Formula, Symmetry, Method, Result
La4PoTe3, "Pm-3m, no. 221", hybrid DFT (HSE06), unit cell volume 274.0 Å³; number of atoms in the cell 8
PbSn3Te4, "Cmmm, no. 65", DFT (r2SCAN), unit cell volume 528.1 Å³; number of formula units Z 2
AgNiCrF6, "C2/c, no. 15", PBE+U, unit cell volume (36 atoms) 555.1 Å³
Rb2CdNiF6, "Fm-3m, no. 225", r2SCAN+U, unit cell volume (Z = 4) 608.0 Å³; volume per atom 15.20 Å³
DyCo2Si2, "I4/mmm, no. 139", DFT (PBEsol), unit cell volume (10 atoms) 141.2 Å³
PdNiSi2, "Pmn21, no. 31", PET-MAD-S 1.6 (machine-learned potential), unit cell volume 107.5 Å³; number of formula units Z 2; volume per atom 13.43 Å³
PbF2, "P42/mnm, no. 136", PET-MAD-S 1.6 (machine-learned potential), unit cell volume (6 atoms) 123.3 Å³
AlSb, F-43m, HSE06+D3, unit cell volume 225.4 Å³; number of formula units Z 4; volume per atom 28.18 Å³
Al5P4As, "Imm2, no. 44", PET-OMAD-S (machine-learned potential), unit cell volume 418.3 Å³; number of atoms in the cell 20; volume per atom 20.92 Å³
Ta2Al3, "Cmcm, no. 63", PET-OMat-S (machine-learned potential), unit cell volume (20 atoms) 330.5 Å³
CsCl-type HfCo, -, "PET-OMATPES (a learned potential that was trained on r2SCAN), at its own relaxed structure and not DFT's", unit cell volume 31.62 Å³; number of atoms in the cell 2
BaAg2SiS3Se, "P1, no. 1", MACE-MPA-0 (machine-learned potential), unit cell volume (Z = 1) 194.9 Å³
Sr3ZnO4, "Cmmm, no. 65", DFT (r2SCAN), unit cell volume (16 atoms) 248.8 Å³
WMo2Co2, "I4mm, no. 107", hybrid DFT (HSE06), unit cell volume 137.5 Å³; number of formula units Z 2
Ba2ZnZrS5, "P-1, no. 2", DFT (r2SCAN), unit cell volume (18 atoms) 457.9 Å³
La5Hg2, C2/c, DFT (r2SCAN), unit cell volume 913.6 Å³; number of formula units Z 4
MoIr3Al4, "Im-3m, no. 229", DFT (PBE), unit cell volume 225.3 Å³; number of formula units Z 2; volume per atom 14.08 Å³
ScZnGaO4, "R3m, no. 160", DFT (r2SCAN), unit cell volume (hexagonal axes) 244.9 Å³; number of formula units Z 3
Ca3Al2Si3O12, "Ia-3d, no. 230", BLYP, unit cell volume (160 atoms) 1747 Å³
Cd3ZnTe2Se2, "Amm2, no. 38", DFT (PBEsol), unit cell volume (16 atoms) 473.1 Å³
ZnHgTe2, "R3m, no. 160", PET-OMAD-S+D3(BJ) (machine-learned potential), unit cell volume (hexagonal axes) 360.6 Å³; number of formula units Z 3
Rb3Pm2SmO6, "C2/m, no. 12", DFT (r2SCAN), unit cell volume (Z = 2) 441.4 Å³
MgZnSi2O6, "C2/c, no. 15", SevenNet-l3i5 (machine-learned potential), unit cell volume 456.6 Å³; number of formula units Z 4; volume per atom 11.42 Å³
CrSiF6·4H2O, "P21/c, no. 14", r2SCAN+U+rVV10, unit cell volume 353.2 Å³; number of atoms in the cell 40